DFT results

Crystal  System  Method  Remark  Result
amorphous Y2O3  Ge on Y's site  HSE06 hybrid DFT  this method failed its lab check; a learned potential made the glass  standard deviation over sites of the transition level above valence band (+1/0) 0.27 eV; standard deviation over sites of the transition level above valence band (0/-1) 0.39 eV; standard deviation over sites of the transition level above valence band (+1/-1) 0.22 eV
a-Ge33.33O66.67 (at.%)  P_O center  HSE06 hybrid DFT  this method failed its lab check; a learned potential made the glass  standard deviation over sites of the transition level above valence band (+1/0) 0.43 eV; standard deviation over sites of the transition level above valence band (0/-1) 0.50 eV; standard deviation over sites of the transition level above valence band (+1/-1) 0.31 eV
amorphous Si3N4  I on N's site  HSE06 hybrid DFT  this method failed its lab check in oxides; a learned potential made the glass  standard deviation over sites of the transition level above valence band (+2/0) 0.45 eV
a-Al42.86N14.29O42.86 (at.%)  Ge_Al center  HSE06 hybrid DFT  this method failed its lab check in oxides; a learned potential made the glass  standard deviation over sites of the transition level above valence band (+1/0) 0.57 eV; standard deviation over sites of the transition level above valence band (0/-1) 0.48 eV; standard deviation over sites of the transition level above valence band (+1/-1) 0.44 eV
amorphous TiO2  Zr on Ti's site  HSE06 hybrid DFT  this method failed its lab check; a learned potential made the glass; the carrier often lies away from the defect  standard deviation over sites of the transition level above valence band (0/-1) 0.11 eV
a-Zr33.33O66.67 (at.%)  C_i center  HSE06 hybrid DFT  this method failed its lab check; a learned potential made the glass  standard deviation over sites of the transition level above valence band (+4/+3) 0.54 eV; standard deviation over sites of the transition level above valence band (+3/+2) 0.46 eV; standard deviation over sites of the transition level above valence band (+2/+1) 0.22 eV; standard deviation over sites of the transition level above valence band (-1/-2) 0.25 eV; standard deviation over sites of the transition level above valence band (-2/-3) 0.32 eV; standard deviation over sites of the transition level above valence band (-3/-4) 0.30 eV